Computed values

## tetragonal HfAu2 (I4/mmm, #139)
PBEsol results
average volume per atom: 17.9 Å^3/atom